Calculated properties

WC-type molybdenum monocarbide / DFT-r2SCAN / unit-cell volume: 20.66 Å³ / number of formula units Z: 1 / volume per atom: 10.33 Å³
Ca2CuAuN (No. 123) / OFR2 / volume of the unit cell (5 atoms): 90.05 Å³ / volume per atom: 18.01 Å³
KZnScCl6 (No. 5) / PET-MAD-S 1.6 (machine-learned potential) / unit cell volume: 498.9 Å³ / number of formula units Z: 2 / volume per atom: 27.71 Å³
CdSrSc4O8 (No. 162) / DFT-HSE06 / conventional cell volume (Z = 1): 229.4 Å³ / volume per atom: 16.38 Å³
ZnIn2SeS3 (No. 8) / DFT-r2SCAN / unit cell volume (Z = 2): 351.9 Å³ / volume per atom: 25.14 Å³
LaMoO4 (C2/c) / DFT-HSE06 / cell volume V: 328.1 Å³ / number of formula units Z: 4
TaNb2Si2 (No. 127) / DFT-r2SCAN / cell volume: 157.7 Å³ / number of atoms in the cell: 10
Th2RhIrSi2 (P-6m2) / DFT-r2SCAN / cell volume V: 124.7 Å³ / number of atoms in the cell: 6 / volume per atom: 20.78 Å³
HfTi5Ga6 (Immm) / DFT-r2SCAN / cell volume V (Z = 2): 381.4 Å³
In6NP5 (C222) / GFN1-xTB (tight binding) / unit-cell volume (Z = 2): 598.4 Å³
Pd2InBi2 (No. 123) / DFT-r2SCAN / unit cell volume (Z = 1): 117.7 Å³
aluminium sulfide (No. 167) / DFT-r2SCAN / unit cell volume (hexagonal axes, Z = 6): 517.2 Å³